DFT results

Compound & Space group & Method & Result \\
\hline
cubic yttrium tin antimonide (Y$_4$SnSb$_3$) & Pm$\bar{3}$m, No. 221 & r2SCAN+rVV10 & 4d-projected electron count per Y site in the occupied bands 2.0; 5s-projected electron count per Sn site in the occupied bands 1.4; Sn 5s-band center vs. E$_F$ (occupied states) -6.77 eV; 5p-projected electron count per Sn site in the occupied bands 3.1; Sn 5p-band center vs. E$_F$ (occupied states) -1.16 eV; 5s-projected electron count per Sb site in the occupied bands 1.5 \\
hexagonal Ca$_3$Mg$_3$InGa$_2$ intermetallic & P$\bar{6}$2m, No. 189 & r²SCAN & 4p-projected electron count per Ga site in the occupied bands 3.4; Ga 4p-band center vs. E$_F$ (occupied states) -1.20 eV \\
hexagonal lanthanum nickel gallium germanide (La$_3$NiGa$_3$Ge$_2$) & P$\bar{6}$2m, No. 189 & r²SCAN & 5d-projected electron count per La site in the occupied bands 2.2; La 5d-band center vs. E$_F$ (occupied states) -2.46 eV; 4f-projected electron count per La site in the occupied bands 0.2; La 4f-band center vs. E$_F$ (occupied states) -1.73 eV; 3d-projected electron count per Ni site in the occupied bands 8.8; Ni 3d-band center vs. E$_F$ (occupied states) -2.01 eV \\
monoclinic barium thulium iron oxide (BaTmFe$_4$O$_7$) & P2$_1$, No. 4 & r2SCAN+U & 5p-projected electron count per Ba site in the occupied bands 5.9; centroid of the occupied Ba 5p PDOS (E$_{VBM}$ = 0) -12.61 eV; 5d-projected electron count per Tm site in the occupied bands 1.2; centroid of the occupied Tm 5d PDOS (E$_{VBM}$ = 0) -4.38 eV; 3d-projected electron count per Fe site in the occupied bands 6.1; centroid of the occupied Fe 3d PDOS (E$_{VBM}$ = 0) -4.26 eV \\
hexagonal Y$_3$Sc$_3$RuBi$_2$ intermetallic & P$\bar{6}$2m, No. 189 & r2SCAN+rVV10 & 6s-projected electron count per Bi site in the occupied bands 1.6; Bi 6s-band center vs. E$_F$ (occupied states) -11.52 eV; 6p-projected electron count per Bi site in the occupied bands 3.9; Bi 6p-band center vs. E$_F$ (occupied states) -3.13 eV \\
BaMgMoF7 & P21/c & r2SCAN+U & 5p-projected electron count per Ba site in the occupied bands 6.0; centroid of the occupied Ba 5p PDOS (E$_{VBM}$ = 0) -10.90 eV; 4d-projected electron count per Mo site in the occupied bands 3.8; centroid of the occupied Mo 4d PDOS (E$_{VBM}$ = 0) -2.33 eV; 2p-projected electron count per F site in the occupied bands 5.7; centroid of the occupied F 2p PDOS (E$_{VBM}$ = 0) -4.09 eV \\
rhombohedral lanthanum yttrium magnesium telluride (La$_4$Y$_3$MgTe$_8$) & R$\bar{3}$m, No. 166 & r2SCAN+rVV10 & 5p-projected electron count per Te site in the occupied bands 4.5; Te 5p-band center vs. E$_F$ (occupied states) -4.25 eV \\
triclinic C$_{16}$H$_{12}$Mn$_3$N$_2$O$_{16}$ & P$\bar{1}$, No. 2 & r2SCAN+rVV10 & 2p-projected electron count per N site in the occupied bands 3.4; centroid of the occupied N 2p PDOS (E$_{VBM}$ = 0) -5.54 eV; 1s-projected electron count per H site in the occupied bands 0.4; centroid of the occupied H 1s PDOS (E$_{VBM}$ = 0) -7.72 eV; 3d-projected electron count per Mn site in the occupied bands 5.2; centroid of the occupied Mn 3d PDOS (E$_{VBM}$ = 0) -1.68 eV \\
La5Si2Sb & I4/mcm & r²SCAN & 5d-projected electron count per La site in the occupied bands 2.2; La 5d-band center vs. E$_F$ (occupied states) -1.56 eV; 4f-projected electron count per La site in the occupied bands 0.1; La 4f-band center vs. E$_F$ (occupied states) -1.36 eV; 3p-projected electron count per Si site in the occupied bands 2.8; Si 3p-band center vs. E$_F$ (occupied states) -2.05 eV \\
monoclinic calcium gold bismuth antimonide (CaAu$_2$BiSb) & P2$_1$/m, No. 11 & r2SCAN+rVV10 & 5s-projected electron count per Sb site in the occupied bands 1.8; Sb 5s-band center vs. E$_F$ (occupied states) -10.00 eV; 5p-projected electron count per Sb site in the occupied bands 4.1; Sb 5p-band center vs. E$_F$ (occupied states) -3.47 eV \\
orthorhombic La$_4$O$_4$SeS$_2$ & Amm2, No. 38 & r²SCAN & 4p-projected electron count per Se site in the occupied bands 4.7; centroid of the occupied Se 4p PDOS (E$_{VBM}$ = 0) -0.99 eV; 3p-projected electron count per S site in the occupied bands 4.3; centroid of the occupied S 3p PDOS (E$_{VBM}$ = 0) -2.41 eV \\
monoclinic scandium zirconium niobium nitride (Sc$_3$Zr$_2$NbN$_6$) & C2/m, No. 12 & r²SCAN & 3d-projected electron count per Sc site in the occupied bands 1.5; Sc 3d-band center vs. E$_F$ (occupied states) -4.08 eV; 4d-projected electron count per Zr site in the occupied bands 2.3; Zr 4d-band center vs. E$_F$ (occupied states) -4.47 eV; 4d-projected electron count per Nb site in the occupied bands 3.4; Nb 4d-band center vs. E$_F$ (occupied states) -3.77 eV \\
RhAl6Si2 & P-62m & r²SCAN & 4d-projected electron count per Rh site in the occupied bands 8.5; Rh 4d-band center vs. E$_F$ (occupied states) -3.78 eV; 3p-projected electron count per Al site in the occupied bands 1.9; Al 3p-band center vs. E$_F$ (occupied states) -4.86 eV; 3p-projected electron count per Si site in the occupied bands 3.1; Si 3p-band center vs. E$_F$ (occupied states) -3.90 eV \\
orthorhombic Ba$_2$Sr$_5$Zn intermetallic & Pbam, No. 55 & r²SCAN & 5p-projected electron count per Ba site in the occupied bands 6.0; Ba 5p-band center vs. E$_F$ (occupied states) -14.43 eV; 3d-projected electron count per Zn site in the occupied bands 10; Zn 3d-band center vs. E$_F$ (occupied states) -7.14 eV \\
KPuP2S7 & P21/c & r²SCAN & 3p-projected electron count per S site in the occupied bands 4.5; centroid of the occupied S 3p PDOS (E$_{VBM}$ = 0) -3.09 eV \\
Sr2Mg6Al & C2/m & r²SCAN & 3p-projected electron count per Al site in the occupied bands 3.7; Al 3p-band center vs. E$_F$ (occupied states) -1.67 eV \\